crystal	symmetry	method	result
Li₂TaO₃	Immm	DFT (r2SCAN)	N(E_F) including spin-orbit coupling 0.19 per eV per atom; spin-orbit-corrected cohesive energy E_coh 5.77 eV/atom
Ti₆WAl₃	P2₁/m	DFT (r2SCAN)	N(E_F) including spin-orbit coupling 0.63 per eV per atom; spin-orbit-corrected cohesive energy E_coh 4.92 eV/atom
SrTi₃Bi₄	Fmmm	r2SCAN+rVV10	N(E_F) including spin-orbit coupling 0.38 per eV per atom
Ir₂AgB₂	I4/mmm	DFT (r2SCAN)	N(E_F) including spin-orbit coupling 0.25 per eV per atom
Gd4SnSe3	I4/mmm	r2SCAN+rVV10	N(E_F) including spin-orbit coupling 0.39 per eV per atom